Calculated properties

Within HSE06, the V_O–Sr_Zr center in baddeleyite (zirconium(IV) oxide) (remark: the host may rearrange around Sr_Zr–v_O(+2); the host may rearrange around Sr_Zr(0)) is found to have an E_b for (Sr_Zr–V_O)•• formed from Sr_Zr× + V_O•• (> 0 is attractive) of 0.92 eV.
Ga_Sn in 2H-stannic sulfide (growth conditions giving the lowest defect formation energy) was studied in r2SCAN+rVV10 with HSE06 band edges, where its formation energy (charge +1, Fermi level at VBM) equals 1.08 eV, its formation energy (charge 0, Fermi level at VBM) equals 1.42 eV and its formation energy (charge -1, Fermi level at VBM) equals 2.21 eV.